First-principles data

* NbFe$_{2}$Pt$_{8}$ (space group C2/m): r²SCAN volume of the conventional unit cell 330.9 Å³, number of atoms in the cell 22, volume per atom 15.04 Å³